r2SCAN meta-GGA predicts that Ca₂In₈Ga (No. 123) has a mean atomic volume of 25.8 Å³/atom.